Computed values

We ran PBEsol on orthorhombic intermetallic Ni2InSn2 [Pmmn] and found that its V/N is 17.8 Å^3/atom.

We ran r²SCAN on tetragonal terbium iron silicide TbFeSi [P4/nmm] (remark: metallic, and in good metals electrons carry most of the heat) and found that its B/G is 1.92, its speed of sound (longitudinal) is 4.63 km/s, its transverse elastic wave velocity vt is 2.57 km/s, its Debye-averaged speed of sound is 2.86 km/s, its θ_Debye is 323 K and its κL,min is 0.78 W/m·K.

We ran r2SCAN+U on a chemically disordered alloy of Ti1.5Al0.5O3 [P-1] and found that its average Ti–O nearest-neighbor distance is 2.07 Å and its average Al–O nearest-neighbor distance is 1.95 Å.

When cubic CO2 [Pa-3] (P = 3 GPa) is calculated with r2SCAN+D3(BJ), the effective mass of electrons is 0.75 m_e.

When BaSnO3 (Pm-3m) is measured, the band gap is 3.1 eV (perovskite). We ran DD-RSH-CAM with spin-orbit coupling on cubic BaSnO3 and found that its calculated Eg is 3.70 eV.

When Rh5Pt6In [Cmmm] is calculated with r²SCAN, the 4d-projected electron count per Rh site in the occupied bands is 8.2, the occupied Rh 4d band centre relative to EF is -2.67 eV, the 5d-projected electron count per Pt site in the occupied bands is 8.9, the occupied Pt 5d band centre relative to EF is -3.62 eV, the 5s-projected electron count per In site in the occupied bands is 1.1 and the occupied In 5s band centre relative to EF is -7.04 eV.

We ran r²SCAN on monoclinic Y2CrMnSi2C [Cm] (remark: metallic, and in good metals electrons carry most of the heat) and found that its B/G is 1.32, its speed of sound (longitudinal) is 6.43 km/s, its transverse elastic wave velocity vt is 3.95 km/s, its Debye-averaged speed of sound is 4.35 km/s, its θ_Debye is 509 K and its κL,min is 1.2 W/m·K.

When orthorhombic cesium barium neptunium oxide CsBa2NpO5 [Immm] is calculated with r2SCAN+U, the 5p-projected electron count per Cs site in the occupied bands is 5.9, the Cs 5p-band center vs. VBM (occupied states) is -8.79 eV, the 5p-projected electron count per Ba site in the occupied bands is 5.9, the Ba 5p-band center vs. VBM (occupied states) is -12.06 eV, the 6d-projected electron count per Np site in the occupied bands is 1.6 and the Np 6d-band center vs. VBM (occupied states) is -3.57 eV.

We ran r²SCAN on tetragonal calcium manganese rhodium arsenide CaMnRhAs2 [I-4m2] and found that its distance between the nearest manganese and arsenic atoms is 2.49 Å, its distance between the nearest rhodium and arsenic atoms is 2.49 Å and its distance between the nearest calcium and arsenic atoms is 3.18 Å.

We ran r2SCAN with HSE06 band edges on a Be-on-Mg antisite in orthorhombic magnesium beryllium oxide MgBeO2 [Pna2_1] and found that its (0/+) CTL above the VBM is 1.08 eV and its (0/+) CTL below the CBM is 5.47 eV.

When the (0 0 1) face of orthorhombic Ca2OSe [Pmmn] is calculated with r²SCAN, the specific surface energy is 0.46 J/m2.

We ran HSE06 on the (0 0 1) face of triclinic Ba2Zn2B6O13 [P-1] (Zn termination above 2 O, from the bulk band edges) and found that its E_vac − E_CBM is 1.19 eV.